Simulation summary

MgRhNi2C (P4/mmm) by DFT (r2SCAN) => heat of formation -0.20 eV atom⁻¹
Au3Ga2Bi2 (C2/m) by DFT (r2SCAN) => interband ε2 at 3 eV 13, interband ε2 at 5 eV 5.2
HfRhPt (P63/mmc) by DFT (r2SCAN) => interband ε2 at 0.5 eV 65, interband ε2 at 0.75 eV 41, interband ε2 at 1 eV 23, interband ε2 at 1.25 eV 21, interband ε2 at 1.5 eV 14, interband ε2 at 2 eV 25
KCrTeO6 (P312) by DFT (r2SCAN) => Cr-site μ_spin magnitude (incl. SOC) 0.94 μ_B
Ta2NbPd8 (C2/m) by DFT (r2SCAN) => mean imaginary part of the interband dielectric function from 800 to 2500 nm 39
GdB2C2 (P4/mbm) by DFT (r2SCAN) => ħω_p 4.53 eV, √⟨v_F²⟩ 6.97 ×10⁵ m/s, ρ0λ product 17.6 ×10⁻¹⁶ Ω m², lowest free-carrier plasma energy 4.33 eV, ħω_p (max) 4.91 eV, resistivity scaling figure of merit ρλ for the best axis 13.7 ×10⁻¹⁶ Ω m²
In2Nb3S6 (R32) by r2SCAN+rVV10 => wavelength of the dip in reflectivity 600 nm, reflectivity at the dip 33 %
SrAg4Al4 (I4/m) by DFT (r2SCAN) => interband ε2 at 3 eV 13, interband ε2 at 5 eV 3.6
Mg2CdZnSe4 (I-42m), vacancy on the Cd sublattice (V(Cd)) by hybrid DFT (HSE06) (remark: further charges may be stable) => (2+/0) charge transition level above the VBM 0.82 eV, (2+/0) charge transition level below the CBM 1.90 eV, (0/1-) charge transition level above the VBM 1.04 eV, (0/1-) charge transition level below the CBM 1.68 eV, (1-/2-) charge transition level above the VBM 1.21 eV, (1-/2-) charge transition level below the CBM 1.51 eV
HfTiPd (P4/nmm) by DFT (PBEsol) => second-order elastic constant C33 184.9 GPa, second-order elastic constant C44 82.78 GPa, Poisson's ratio (Voigt–Reuss–Hill average) 0.318, longitudinal acoustic velocity (polycrystalline average) 4.683 km/s, aggregate shear-wave velocity VS 2.420 km/s, elastic Debye temperature θD 312.6 K
Ba2MgFe2B2P4O18 (P-1) by r2SCAN+U => VB1–VB2 splitting in the spin channel of the VBM 1.27 eV
CoIr3Ga4 (I4/mmm) by DFT (r2SCAN) => gallium 4p occupation number per atom 2.2, barycentre of the filled part of the Ga 4p band referenced to the Fermi energy -5.25 eV
CsCr(AsO4)2 (C2/m) by r2SCAN+U => electron effective mass along a 1.0 m_e, me*[010] 2.3 m_e
CsPuBr5 (P-1) by r2SCAN+rVV10 => calculated direct gap Eg^dir 0.76 eV
YSc2In3Se6 (C2/m), Mg on Sc's site by hybrid DFT (HSE06) => (0/1-) charge transition level above the VBM 0.00 eV, (0/1-) charge transition level below the CBM 0.73 eV
MgHgSi2P4 (I-4), vacancy on the P sublattice (V(P)), in the growth limit that most favours this defect by r2SCAN with HSE06 band edges (remark: further charges may be stable) => energy of defect formation with the Fermi level at the gap centre 2.44 eV
YSeF (P4/nmm) by r2SCAN shifted to the HSE06 gap => no(589 nm) 2.79, real part of the refractive index for E ∥ c at 589 nm 2.44
Ca2ZrTiSi2O10 (P-1), Li on Ca's site by DD-RSH-CAM => (0/1-) charge transition level above the VBM 2.56 eV, (0/1-) charge transition level below the CBM 4.38 eV
Pd2AuO4 (I41/a) by DFT (r2SCAN) => average Bader volume per Pd atom 13.3 Å3, average Bader volume per Au atom 16.1 Å3, average Bader volume per O atom 10.5 Å3
ScMo5 (Cmmm), neutral vacancy on the Sc sublattice (V(Sc)), 36-atom supercell by DFT (r2SCAN) => average outward displacement of the defect's nearest neighbors -0.051 Å, displacement d_max of the most displaced host atom 0.085 Å
rutile-type RuO2, O 1s XPS peak, reference: IrO2, in space group 136 by DFT (r2SCAN) => binding energy below the Fermi energy 529.26 eV, core-electron binding energy shift (ΔCEBE) -0.74 eV, initial-state component of the XPS chemical shift -0.69 eV, final-state contribution to the CLS -0.05 eV
amorphous Ca60Al30Ga10 by DFT (r2SCAN) (remark: a learned potential made the glass) => harmonic cV at 500 K 0.626 J/g·K, harmonic cV at 600 K 0.629 J/g·K
Sr2Rh2As (C2/c) by DFT (r2SCAN) => ħω_p 1.56 eV, √⟨v_F²⟩ 3.57 ×10⁵ m/s, ρ0λ product 80.3 ×10⁻¹⁶ Ω m², lowest free-carrier plasma energy 1.14 eV, ħω_p (max) 2.00 eV, resistivity scaling figure of merit ρλ for the best axis 53.9 ×10⁻¹⁶ Ω m²
TbIr2B2 (Fddd) by DFT (r2SCAN) => stiffness matrix element C11 230 GPa, stiffness matrix element C12 168 GPa, stiffness matrix element C13 218 GPa, stiffness matrix element C22 351 GPa, stiffness matrix element C23 143 GPa, stiffness matrix element C33 264 GPa